Calculated properties

At the r²SCAN level, CCaIrRh2 [P4/mmm] shows an ε1 at 633 nm of -0.05 and an imaginary part of the dielectric constant at a wavelength of 633 nm of 25.